First-principles data

Cs2BeTiO4 (F-43m); PBE0; calculated least direct gap 7.16 eV; density 4.95 g/cm³; energy above competing phases 65 meV/atom